Tc₃Ta₂Zr (space group P3̄m1, trigonal) by DFT (r2SCAN) -> net moment 0.00 μB/atom
Ag₂BaS₂ (space group P3̄m1, trigonal) by HSEsol -> net moment 0.00 μB/atom
Al₂Sc (space group P6₃/mmc, hexagonal) by DFT (r2SCAN) -> net moment 0.00 μB/atom
Li2ScTl (space group Fm-3m) by DFT (r2SCAN) -> net moment 0.00 μB/atom
TlLiI₂ (space group I4/mcm, tetragonal) by DFT-LDA -> net moment 0.00 μB/atom
Pd₂I₂BrCl (space group P1, triclinic) by r2SCAN+rVV10 -> net moment 0.00 μB/atom
GaNbMoO7 (space group R3) by DFT (r2SCAN) -> net moment 0.00 μB/atom
Fe₂SiO₅ (space group I4₁/amd, tetragonal) by r2SCAN+U -> net moment 0.00 μB/atom
Ta₄CdMg₇O₁₈ (space group P3, trigonal) by r2SCAN+rVV10 -> net moment 0.00 μB/atom
Ag₃RbTe₂ (space group C2/m, monoclinic) by r2SCAN+rVV10 -> net moment 0.00 μB/atom
Nb₂InHTe₄ (space group R3m, rhombohedral) by DFT (PBE) -> net moment 0.00 μB/atom
CuTlO (space group Cmcm, orthorhombic) by hybrid DFT (HSE06) -> net moment 0.00 μB/atom
PaLuO₄ (space group P4/mmm, tetragonal) by DFT (r2SCAN) -> net moment 0.00 μB/atom
RhCs₂H₅ (space group Cmcm, orthorhombic) by DFT (r2SCAN) -> net moment 0.00 μB/atom
Ca2Ir2Cd (space group Immm) by DFT (r2SCAN) (remark: the magnetic order is undecided) -> net moment 0.00 μB/atom
Ni₄Co₆Fe₆H₅ (space group R3m, rhombohedral) by DFT (r2SCAN) -> net moment 1.38 μB/atom